KPdNiF5 in Imma by DFT (r2SCAN) => net magnetic moment 0.00 μB per formula unit
Al4 Fe5 Si1 in P4/mmm by rev-vdW-DF2 => net magnetic moment 2.18 μB per formula unit
Ba3 Mo1 O9 Tc2 in C2/m by r²SCAN+U => net magnetic moment 0.00 μB per formula unit
As1 Cu1 Se2 in Pca21 by r²SCAN+rVV10 => net magnetic moment 0.00 μB per formula unit
Al1 W2 in I4/mmm by DFT (PBE) => net magnetic moment 0.00 μB per formula unit
I2 O6 Zn1 in P21 by r²SCAN+rVV10 => net magnetic moment 0.00 μB per formula unit
Fe2Pd3Pt3 in Fmmm by PBEsol+SOC (remark: not the ground state) => net magnetic moment 8.39 μB per formula unit
Fe1 La2 O6 Sc1 in R-3 by AM05+U (remark: not the ground state) => net magnetic moment 5.0 μB per formula unit
Sr3Se2Br2 in R-3m by r²SCAN+rVV10 => net magnetic moment 0.00 μB per formula unit
Li4 Na3 O6 V1 in R3 by PBE+U => net magnetic moment 0.00 μB per formula unit
Ge1 Tc2 in I4/mmm by DFT (r2SCAN) => net magnetic moment 0.00 μB per formula unit
ScMn2Si2 in I4/mmm by DFT (r2SCAN) (remark: other calculations of this phase find no net moment) => net magnetic moment 4.47 μB per formula unit
Fe1 Ru1 Sc1 in Imma by DFT (r2SCAN) => net magnetic moment 2.53 μB per formula unit
Br5 Cu1 Rb3 in I422 by r²SCAN+U+rVV10 => net magnetic moment 1.00 μB per formula unit
Cr1 O4 Ti1 in Cc by hybrid DFT (HSE06) => net magnetic moment 2.00 μB per formula unit
As2 Co2 Ti1 V1 in P-4m2 by DFT (r2SCAN) => net magnetic moment 1.00 μB per formula unit